First-principles data

DFT (r2SCAN) gives orthorhombic Ca₃CrN₃ in Cmcm a conduction-band density-of-states effective mass of 1.0 mₑ, a Nc at 300 K of 2.7e+19 cm⁻³, an energy of the next same-spin conduction band above the lowest conduction band of 0.64 eV, an effective mass of holes of 5.1 mₑ, a mdh* of 7.4 mₑ and an effective density of states for holes at T = 300 K of 5.1e+20 cm⁻³. HSE06+SOC gives cubic Ru₂HfSi in Fm3̄m a S_undoped(600 K) of 379 μV K⁻¹ and a S_undoped(900 K) of 263 μV K⁻¹. r2SCAN+U gives LaTiF6 in Immm an effective density of states for holes at T = 300 K of 6.8e+20 cm⁻³. DFT (r2SCAN) predicts that eta-AuSn₄ in Ccce (+3% shear strain between [010] and [001]) (remark: doubtful) has an elastic strain energy of 0.863 meV atom⁻¹. DFT (r2SCAN) predicts that tetragonal Na₂RhP₂ in P4/mbm has an unscreened intraband plasma energy of 3.54 eV, a smallest eigenvalue of the unscreened plasma frequency tensor of 2.30 eV, a lowest plasmon energy of 1.09 eV, a width of the transparency window above the plasmon of 0.01 eV, an αs (opaque sample) of 67 % and a T_lum (film thickness 10 nm) of 51 %. r2SCAN+D3(BJ) predicts that triclinic C₈H₉N₃O₂S₂ in P1̄ has a polycrystalline shear modulus in the Voigt-Reuss-Hill approximation of 6.63 GPa, a VRH-averaged elastic modulus E of 17.18 GPa and a νH of 0.295. DFT (r2SCAN) predicts that Y2Pt2In in Cmmm has a reflectivity at 450 nm of 44 %, a reflectivity at 550 nm of 50 %, a reflectivity at 633 nm of 52 % and a reflectivity at 650 nm of 52 %. G0W0+BSE predicts that monoclinic AlNbO₄ in P2/c (-1% biaxial strain in the (100) plane) has an Eb (lowest direct exciton) of 0.666 eV, a lowest optically allowed excitonic transition energy of 4.568 eV and a 589 nm refractive index with excitonic contributions included of 2.272. a photodiode's simulation (drift-diffusion, with HSE06's gap and carriers and r2SCAN's spectrum) predicts that KZnInAs2 in Pnma (wavelength: 850, thickness: 1500, diameter: 30, bias: 3, gap: HSE06, bands: hse06) has a bandwidth (BW) as a photodiode of 23.35 GHz, a QE (λ = 850 nm) of 99 %, a bandwidth × quantum efficiency of 23.22 GHz and a saturation current density J_sat of 2901.2 A/cm². PBEsol on HSE06 bands+SOC predicts that holes in cubic InAl₃P₄ in P4̄3m has a high-energy cut-off of the phonon spectrum of 58 meV. r2SCAN+rVV10 gives monoclinic SrLaY₂Se₄ in P2/m an elastic constant C44 of 63.2 GPa, an elastic constant C55 of 63.0 GPa, an elastic constant C66 of 43.9 GPa, an elastic constant C15 of -26.8 GPa, an elastic constant C25 of 27.7 GPa and an elastic constant C35 of -0.5 GPa. r2SCAN+U and HSE06 predicts that NiSnO3 in R-3 has a wavenumber of the most intense infrared band of 457 cm⁻¹, an intensity of the strongest IR band of 847 km/mol, a sum of infrared (IR) band intensities of 3084 km/mol and a highest longitudinal-optic (LO) polar mode frequency of 665 cm⁻¹. PBEsol+U predicts that Ag3FeF8 in P1 has a highest longitudinal-optic (LO) polar mode frequency of 543 cm⁻¹. DFT (r2SCAN) gives Al7P3As2Sb2 in R3m a ΔEf of -0.52 eV atom⁻¹. r2SCAN+rVV10 with HSE06 band edges predicts that Li replacing Hg (Li_Hg) in cubic HgCd₇Te₈ in F4̄3m (in the growth that favours it most) has a defect formation energy E^f for a mid-gap Fermi level of 0.24 eV. DFT (r2SCAN) gives NiMn2N2 in I4/mmm a logarithmic volume derivative of the magnetic moment of 0.81 and an inverse volume compressibility of 173 GPa. DFT (r2SCAN) predicts that Zr4NiGa in I422 has an electronic DOS in a window of about ±0.4 eV centered on the Fermi energy of 1.068 states/eV per atom. DFT (r2SCAN) gives the interface between largely disordered IrLu and hafnium oxide, interfacial oxygen 2 nm⁻² (remark: a learned potential made the glass) a separated-electrode WF of 3.482 eV and an unrelaxed work of separation of 4.386 J/m^2. r2SCAN+rVV10 predicts that triclinic C₈H₁₀ClN₃O₂ in P1̄ has a conduction-band density-of-states effective mass of 6.6 mₑ, a Nc at 300 K of 4.2e+20 cm⁻³, an energy separation to the next conduction band of 0.13 eV, an effective mass of holes of 30 mₑ, a mdh* of 17 mₑ and an effective density of states for holes at T = 300 K of 1.8e+21 cm⁻³. DFT (r2SCAN) gives orthorhombic Ca₇LaZn₂ in Amm2 a ΔEf of -0.05 eV atom⁻¹. DFT-PBEsol predicts that tetragonal Zr₂TaAu₂ in I4/mmm has an electronic DOS in a window of about ±0.4 eV centered on the Fermi energy of 0.901 states/eV per atom. DFT (r2SCAN) predicts that La2InSi2 in P4/mbm has an unscreened intraband plasma energy of 3.22 eV, a smallest eigenvalue of the unscreened plasma frequency tensor of 3.02 eV, a lowest plasmon energy of 13.49 eV, an αs (opaque sample) of 45 %, a T_lum (film thickness 10 nm) of 20 % and a width of the energy range where the principal components of Re ε differ in sign of 0.00 eV. DFT (r2SCAN) gives tetragonal Hf₄Mn in I4/m a Hf 5d contribution to N(EF) in states per eV per Hf atom of 0.77 and a Mn 3d contribution to N(EF) in states per eV per Mn atom of 0.38. r2SCAN+rVV10 predicts that monoclinic CsNa₃Tl₂I₆ in C2/m has a Cs 5p orbital occupancy per atom of 6.0, a cesium 5p band centre (filled states only, valence band top at zero) of -7.60 eV, a Tl 6s orbital occupancy per atom of 2.0, a thallium 6s band centre (filled states only, valence band top at zero) of -4.07 eV, a Tl 6p orbital occupancy per atom of 0.9 and an I 5p orbital occupancy per atom of 5.6.